Calculated properties

Ca2Rh3IrP4 [#115]
functional: r²SCAN
energy above the ground-state hull: 88 meV per atom
cohesive energy per atom: 5.11 eV atom⁻¹
electronic density of states at the Fermi level N(E_F): 0.33 per eV per atom
Sommerfeld constant without mass enhancement: 7.9 mJ/(mol K²)
mass density: 7.31 g/cm3
ΔH_f (incl. SOC): -0.989 eV atom⁻¹

calcium diazenide (CaN2) [#15]
functional: r²SCAN
energy above the ground-state hull: 0.0 meV per atom
cohesive energy per atom: 4.53 eV atom⁻¹
electronic density of states at the Fermi level N(E_F): 0.17 per eV per atom
Sommerfeld constant without mass enhancement: 1.17 mJ/(mol K²)
mass density: 2.92 g/cm3

PtZnSn [#62]
functional: r²SCAN
energy above the ground-state hull: 27 meV per atom
cohesive energy per atom: 3.94 eV atom⁻¹
electronic density of states at the Fermi level N(E_F): 0.37 per eV per atom
Sommerfeld constant without mass enhancement: 2.61 mJ/(mol K²)
mass density: 10.66 g/cm3
ΔH_f (incl. SOC): -0.457 eV atom⁻¹

AgCuS2 [#47]
functional: r²SCAN
energy above the ground-state hull: 66 meV per atom
cohesive energy per atom: 3.30 eV atom⁻¹
electronic density of states at the Fermi level N(E_F): 0.41 per eV per atom
Sommerfeld constant without mass enhancement: 3.88 mJ/(mol K²)
mass density: 4.84 g/cm3

CeAc2UN4 [#10]
functional: r²SCAN
energy above the ground-state hull: 5 meV per atom
cohesive energy per atom: 5.94 eV atom⁻¹
electronic density of states at the Fermi level N(E_F): 0.43 per eV per atom
Sommerfeld constant without mass enhancement: 8.08 mJ/(mol K²)
mass density: 10.42 g/cm3
ΔH_f (incl. SOC): -1.498 eV atom⁻¹

W2Rh2Pt [C2/c]
functional: r²SCAN
energy above the ground-state hull: 98 meV per atom
cohesive energy per atom: 6.66 eV atom⁻¹
electronic density of states at the Fermi level N(E_F): 0.67 per eV per atom
Sommerfeld constant without mass enhancement: 7.95 mJ/(mol K²)
mass density: 17.3 g/cm3
ΔH_f (incl. SOC): -0.153 eV atom⁻¹

amorphous (Nb2O5)0.342(WO3)0.295(TiO2)0.268(SiO2)0.094
functional: r²SCAN+rVV10
remark: a learned potential made the glass
phonon contribution to the entropy at 300 K: 2.35 k_B per atom
zero-point energy: 75.0 meV per atom

Hf3Te2 [#139]
functional: r²SCAN+rVV10
energy above the ground-state hull: 0.0 meV per atom
cohesive energy per atom: 5.72 eV atom⁻¹
electronic density of states at the Fermi level N(E_F): 0.38 per eV per atom
Sommerfeld constant without mass enhancement: 4.45 mJ/(mol K²)
mass density: 10.6 g/cm3
ΔH_f (incl. SOC): -0.705 eV atom⁻¹

VZn5 [#65]
functional: PBEsol+DMFT
linear specific heat coefficient γ: 14.148 mJ/(mol K²)

Cr2FeC [Pnma]
functional: r²SCAN
energy above the ground-state hull: 131 meV per atom
cohesive energy per atom: 4.68 eV atom⁻¹
electronic density of states at the Fermi level N(E_F): 0.57 per eV per atom
Sommerfeld constant without mass enhancement: 5.40 mJ/(mol K²)
mass density: 7.07 g/cm3

Ni2PtSn6 [P-31m]
functional: r²SCAN
energy above the ground-state hull: 121 meV per atom
cohesive energy per atom: 3.96 eV atom⁻¹
electronic density of states at the Fermi level N(E_F): 0.48 per eV per atom
Sommerfeld constant without mass enhancement: 10.26 mJ/(mol K²)
mass density: 8.45 g/cm3
ΔH_f (incl. SOC): -0.110 eV atom⁻¹

Ga2P3O9F3 [#176]
functional: r²SCAN
vibrational entropy S_vib at T = 50 K: 22 J/(mol K)
vibrational entropy S_vib at T = 100 K: 78 J/(mol K)
vibrational entropy S_vib at T = 200 K: 194 J/(mol K)
vibrational entropy S_vib at T = 298 K: 292 J/(mol K)
vibrational entropy S_vib at T = 600 K: 518 J/(mol K)
vibrational entropy S_vib at T = 1000 K: 714 J/(mol K)

CoPO4 [Pnma]
functional: r²SCAN+U
molar heat capacity at constant volume at 50 K: 10.2 J/(mol K)
molar heat capacity at constant volume at 100 K: 36.6 J/(mol K)
molar heat capacity at constant volume at 200 K: 75.0 J/(mol K)
molar heat capacity at constant volume at 298 K: 98.4 J/(mol K)
molar heat capacity at constant volume at 600 K: 130.2 J/(mol K)
molar heat capacity at constant volume at 1000 K: 141.6 J/(mol K)

BaSr4In [#123]
functional: r²SCAN
energy above the ground-state hull: 38 meV per atom
cohesive energy per atom: 2.13 eV atom⁻¹
electronic density of states at the Fermi level N(E_F): 0.41 per eV per atom
Sommerfeld constant without mass enhancement: 5.76 mJ/(mol K²)
mass density: 3.33 g/cm3

Cs4KPu3Cl12 [Im-3m]
functional: r²SCAN+U
energy above the ground-state hull: 3 meV per atom
electronic density of states at the Fermi level N(E_F): 0.48 per eV per atom
Sommerfeld constant without mass enhancement: 22.4 mJ/(mol K²)
mass density: 3.94 g/cm3
DOS at the Fermi level (SOC included): 0.51 per eV per atom

Ni3Sb2Te2 [Cm]
functional: r²SCAN
energy above the ground-state hull: 60 meV per atom
cohesive energy per atom: 3.58 eV atom⁻¹
electronic density of states at the Fermi level N(E_F): 0.47 per eV per atom
Sommerfeld constant without mass enhancement: 7.84 mJ/(mol K²)
mass density: 8.08 g/cm3
ΔH_f (incl. SOC): -0.202 eV atom⁻¹